| Crystal | Space group | Functional | Vibrational free energy F$_{vib}$ at T = 50 K [meV per atom] | Vibrational free energy F$_{vib}$ at T = 100 K [meV per atom] | Vibrational free energy F$_{vib}$ at T = 200 K [meV per atom] | Vibrational free energy F$_{vib}$ at T = 298 K [meV per atom] | Vibrational free energy F$_{vib}$ at T = 600 K [meV per atom] | Vibrational free energy F$_{vib}$ at T = 1000 K [meV per atom] |
|---|---|---|---|---|---|---|---|---|
| Ba2I3Br | C2/m | r²SCAN+rVV10 | 11 | 0.0 | -37 | -87 | -284 | -606 |
| V$_{2}$Mn$_{2}$CsO$_{7}$Cl | Pma2 | r²SCAN+U | 61 | 57 | 43 | 20 | -88 | -285 |
| stannite copper zinc germanium sulfide | - | r2SCAN | 39 | 36 | 19 | -7 | -128 | -348 |
| WAlB | Cmcm | r2SCAN | 66 | 65 | 57 | 41 | -43 | -210 |
| MnFeOTe | P21/m | r2SCAN | 39 | 34 | 15 | -13 | -143 | -372 |
| MgTiNi2Sb2 | I-42d, No. 122 | r2SCAN | 36 | 34 | 19 | -6 | -126 | -344 |
| Al$_{7}$Cu$_{16}$Er$_{6}$ | Fm$\bar{3}$m | r2SCAN | 31 | 28 | 9 | -21 | -154 | -390 |
| chromium tantalate | I4$_{1}$md | r²SCAN+U | 74 | 73 | 66 | 52 | -25 | -181 |
| ThLa$_{2}$S$_{5}$ | Pnma | r2SCAN | 32 | 28 | 10 | -19 | -152 | -386 |
| Ba2IrO4 | I41/acd | r2SCAN | 46 | 44 | 29 | 5 | -109 | -317 |
| InMg$_{2}$SbO$_{6}$ | R3 | r2SCAN | 71 | 70 | 64 | 50 | -26 | -182 |
| GaScMgO$_{4}$ | Imma | r2SCAN | 72 | 72 | 66 | 53 | -20 | -172 |
| alpha-ferrous sulfate | Cmcm | r²SCAN+U | 92 | 90 | 82 | 68 | -7 | -158 |
| Mg2Al2S5 | P-3m1 | r²SCAN+rVV10 | 49 | 47 | 36 | 16 | -85 | -278 |
| ZnCuY$_{2}$As$_{2}$O$_{2}$ | P$\bar{4}$m2 | r2SCAN | 40 | 37 | 20 | -7 | -130 | -352 |
| GaCdAgTe$_{3}$ | Cm | r²SCAN+rVV10 | 18 | 10 | -20 | -62 | -236 | -526 |